r2SCAN+rVV10 shifted to the HSE06 gap gives Tl$_2$OsCl$_6$ (thallium(I) hexachloroosmate(IV)) (space group C2/m) a refractive index at 589 nm approximately along c* of 1.87, a n (λ = 589 nm, E at 30° to a) of 2.27 and a 589 nm refractive index along an indicatrix axis inclined at 30° to b of 2.43. r2SCAN+rVV10 shifted to the HSE06 gap gives C$_8$H$_8$N$_4$S (space group P$\bar{1}$) a 589 nm refractive index along an indicatrix axis inclined at 9° to b of 1.62, a n (λ = 589 nm, E at 23° to a) of 2.02 and a RI at 589 nm (23° from the c axis) of 2.29. r2SCAN+rVV10 shifted to the HSE06 gap gives C$_3$H$_2$O$_4$ (space group P4$_1$2$_1$2) a n$_{⊥c}$ (λ = 589 nm) of 1.63 and a n$_c$(589 nm) of 1.51. r2SCAN shifted to the HSE06 gap gives Ca$_3$Mn$_2$Cu$_2$As$_4$ (calcium manganese copper arsenide) (space group P$\bar{3}$m1) a n$_{⊥c}$ (λ = 589 nm) of 4.02 and a n$_c$(589 nm) of 3.98.